Crystal	Space group	System	Functional	Remark	Computed electronic band gap [eV]	experiment
monoclinic CdCu₂SiSSe₃	Cm	uniaxially strained by +0.8% along [100]	PBE0	-	2.34	-
zircon-type VErO₄	-	-	HSE06	4f levels left out	4.58	-
tetragonal BeCuGePN₄	I4̄	-	DD-RSH-CAM with spin-orbit coupling	-	3.68	-
orthorhombic Ni₄Ba₃Ge₄	Immm	-	r2SCAN	-	0.00	-
orthorhombic VP₂O₇	Fdd2	-	r2SCAN+U	-	2.55	-
NbW4Mo5	P4/mmm	+2% uniaxial strain along [001]	SCAN+rVV10	-	0.00	-
orthorhombic Al₂BaS₄	Ama2	-	revPBE0	-	5.27	Al2BaS4 (cubic, Pa-3): band gap = 4.1 eV
tetragonal Cr₈Fe₃CuS₁₆	P4̄m2	-	HSE06	-	0.00	-